Calculated properties

1. CoPtPd2Si4 in Pm: PET-OMat-S (machine-learned potential) unit-cell volume (8 atoms) 114.2 Å³
2. NbSe3 in P21/m, No. 11: OFR2 unit-cell volume (Z = 6) 520.3 Å³, volume per atom 21.68 Å³
3. cubic CaRuO3 in Pm-3m, No. 221: r²SCAN unit-cell volume 59.28 Å³, number of atoms in the cell 5
4. AgCrF7 in Imma, No. 74: r2SCAN+U unit-cell volume (Z = 4) 540.4 Å³, volume per atom 15.01 Å³
5. Ca4Zn2As2BiSb in Cm, No. 8: r²SCAN unit-cell volume (20 atoms) 530.7 Å³
6. Ti4MoWNi2 in P4/mmm, No. 123: r2SCAN+rVV10 unit-cell volume 116.1 Å³, number of formula units Z 1
7. Y2Rh2In in Immm, No. 71: HSE unit-cell volume (10 atoms) 211.9 Å³, volume per atom 21.19 Å³
8. Ti2SnO6 in P-31m, No. 162: HSE unit-cell volume (Z = 1) 96.03 Å³, volume per atom 10.67 Å³
9. Ca3Rh2Cd4 in P-62m, No. 189: r²SCAN unit-cell volume (9 atoms) 204.6 Å³
10. BiCuHfS4 in Imma: PET-OMAD-S (machine-learned potential) unit-cell volume (Z = 4) 597.4 Å³
11. Hf3TiTa4Si4 in Amm2, No. 38: SG4 unit-cell volume 412.1 Å³, number of formula units Z 2
12. SrLaGaO4 in P212121, No. 19: HSE unit-cell volume 415.2 Å³, number of formula units Z 4, volume per atom 14.83 Å³
13. TaNb3Co8 in R3m, No. 160: SevenNet-l3i5 (machine-learned potential) unit-cell volume (hexagonal axes) 459.6 Å³, number of formula units Z 3
14. Hf3TiC4 in Pmmm, No. 47: GGA-PBEsol unit-cell volume (8 atoms) 93.50 Å³
15. CdHg2ZnS4 in Fmm2: SevenNet-0 (machine-learned potential) unit-cell volume 802.2 Å³, number of formula units Z 4
16. NbAg2Au2 in Cm, No. 8: vdW-DF2 unit-cell volume (Z = 2) 197.2 Å³
17. Pt12Sn3Pb in Im-3m: vdW-DF2 unit-cell volume (32 atoms) 606.1 Å³, volume per atom 18.94 Å³
18. MgCdO2 in R-3m, No. 166: r²SCAN unit-cell volume (hexagonal axes) 134.5 Å³, number of atoms in the cell 12
19. Co2WSi3 in P-4m2: GGA-PBEsol unit-cell volume (Z = 1) 79.93 Å³
20. Be3Al5B4 in P-43m, No. 215: r²SCAN unit-cell volume 129.6 Å³, number of formula units Z 1
21. AlBAs2 in Pmn21, No. 31: AM05 unit-cell volume (8 atoms) 142.8 Å³, volume per atom 17.85 Å³
22. CaIrSi in P4/nmm, No. 129: r2SCAN+rVV10 unit-cell volume 116.6 Å³, number of atoms in the cell 6, volume per atom 19.43 Å³
23. LaAlGe2 in P-3m1, No. 164: LDA unit-cell volume 175.4 Å³, number of atoms in the cell 8
24. LaHTeSe in Pm, No. 6: PET-MAD-S 1.6+D3(BJ) (machine-learned potential) unit-cell volume (8 atoms) 214.3 Å³
25. ThUO4 in R-3m, No. 166: r2SCAN+U unit-cell volume (hexagonal axes) 255.4 Å³, number of formula units Z 3
26. MoNi2Cu in Fm-3m, No. 225: PET-OMat-S (machine-learned potential) unit-cell volume 196.3 Å³, number of atoms in the cell 16, volume per atom 12.27 Å³
27. CdSiSbCl in P3m1, No. 156: LDA unit-cell volume 214.2 Å³, number of atoms in the cell 8
28. W3Mo3Al2 in Pmm2: GGA-PBEsol unit-cell volume (8 atoms) 120.3 Å³, volume per atom 15.04 Å³
29. SnSi3O8 in C2/m, No. 12: MACE-MPA-0 (machine-learned potential) unit-cell volume 218.6 Å³, number of formula units Z 2, volume per atom 9.107 Å³
30. Cs2NaYBi2 in Ibam, No. 72: GGA-PBE unit-cell volume 1080 Å³, number of formula units Z 4
31. Ba2YBiO6 in R-3: r²SCAN unit-cell volume (hexagonal axes) 476.1 Å³, number of atoms in the cell 30
32. half-Heusler ThNiSn: r²SCAN unit-cell volume 282.8 Å³, number of atoms in the cell 12